Crystal, Space group, System, Functional, Remark, Result, experimental value
NaAgIn2S4, #82, -, DFT-PBEsol, -, lowest optical phonon at the zone centre (negative if imaginary) 45.49 cm⁻¹, -
gold(III) chloride, #14, -, DFT-PBEsol, -, computed band gap 1.23 eV, -
Y2Pd3AgGe4, #115, -, DFT-r2SCAN, "metallic, and in good metals electrons carry most of the heat", bulk over shear modulus 4.33; longitudinal sound speed 4.39 km/s; transverse sound speed 1.85 km/s; mean sound speed 2.09 km/s; Debye temperature 234 K; minimum lattice thermal conductivity 0.64 W/(m K), -
Sr3Ag2Sb3, #63, -, r2SCAN+rVV10, -, states at the Fermi level per eV per atom of its element (Sr 4d) 0.18; states at the Fermi level per eV per atom of its element (Ag 4d) 0.059; states at the Fermi level per eV per atom of its element (Sb 5s) 0.026; states at the Fermi level per eV per atom of its element (Sb 5p) 0.43, -
CsLaGeSe4, #4, -, r2SCAN+rVV10, -, electron mass (along b) 0.42 m_e; electron mass (at 5° from a) 1.4 m_e; electron mass (at 5° from the normal to the ab plane) 3.5 m_e, -
CaScNi2Al4, Amm2, -, DFT-r2SCAN, -, interband ε2 (0.5 eV) 71; interband ε2 (0.75 eV) 35; interband ε2 (1 eV) 25; interband ε2 (1.25 eV) 22; interband ε2 (1.5 eV) 19; interband ε2 (2 eV) 19, -
Mg2Cd4S4TeSe, #8, -, DFT-PBEsol, -, mean electron effective mass 0.12 electron masses, -
defect chalcopyrite zinc gallium selenide, -, on the r2SCAN structure, TASK, -, computed band gap 2.85 eV, "band gap 2.2 eV (defect chalcopyrite, 298 K, approximate)"
Sc4C2ON, I-4m2, -, DFT-r2SCAN, -, states at the Fermi level per eV per atom of its element (Sc 3d) 0.22; states at the Fermi level per eV per atom of its element (C 2p) 0.83; states at the Fermi level per eV per atom of its element (O 2p) 0.051; states at the Fermi level per eV per atom of its element (N 2p) 0.19, -
titanium dibromide, #164, "(10-13)-oriented surface, top layer Br, then Br, Ti and Br, from the bulk band edges", r2SCAN+U+rVV10, -, surface electron affinity 3.57 eV, -
CoIr3Sb4Te4, #146, -1.2% biaxial strain in the (0001) plane, DFT-PBEsol, -, lowest optical phonon at the zone centre (negative if imaginary) 88.74 cm⁻¹, -
Ag2ZnSiTe4, #82, "temperature: 600, bands: hse06, carriers: holes, doping: 19", strained cells' stresses (r2SCAN+rVV10), -, "longitudinal modulus, as AMSET was given it 73 GPa", -
AlSn3Sb3, #156, -, r2SCAN+rVV10, -, density 6.01 g/cm³; energy above competing phases 12 meV/atom; cohesive energy 3.28 eV/atom; states at Fermi level 0.23 per eV per atom, -
CsScGeTe3, #11, -, r2SCAN+rVV10, -, energy above hull 0.0 meV/atom; cohesive energy 3.79 eV/atom; density 4.90 g/cm³; formation energy with spin-orbit coupling -1.024 eV/atom, -
Y2Ni3CuSn4, P-4m2, -, DFT-r2SCAN, -, volume 19.3 Å³ per atom, -
BaAu2S2, #141, "(103)-oriented surface, top layer half a layer of Au, then S", r2SCAN+rVV10, -, tensile surface stress averaged over directions 0.4 N/m, -
Hf3GeO8, #121, iron in an interstitial position, "r2SCAN, against HSE06's band edges", -, "defect's donor level, below the conduction-band bottom 2.07 eV; defect's acceptor level, above the valence-band top 4.71 eV; defect's deepest level, from the nearer band edge 2.65 eV", -
Cu2AuGa, #59, -, DFT-r2SCAN, -, wavelength (dip in reflectance) 480 nm; reflectance (dip in reflectance) 49 %, -
Sr2CaLaS4, #10, -, r2SCAN+rVV10, -, interband ε2 (0.5 eV) 0.08; interband ε2 (0.75 eV) 0.32; interband ε2 (1 eV) 1.2; interband ε2 (1.25 eV) 0.57; interband ε2 (1.5 eV) 0.34; interband ε2 (2 eV) 0.73, -
YCu2In, #51, -, DFT-r2SCAN, -, mean Bader charge (Y) 1.60 e; mean Bader charge (Cu) -0.45 e; mean Bader charge (In) -0.69 e, -
Zn2SnGeBi4, I-4, -, r2SCAN+D3(BJ), doubtful: it includes the strain energy of another functional's geometry, formation energy 0.13 eV per atom, -
MnCoIr2, P4/mmm, -, DFT-r2SCAN, the magnetic order is undecided, net magnetic moment 0.54 μB per atom, -
MoPt4Ni4, #139, -, EAM (force field), without LO-TO splitting, highest zone-center phonon frequency 246 cm⁻¹, -
rubidium orthoborate, #167, -, G₀W₀@r2SCAN, -, computed band gap by G0W0 4.45 eV, -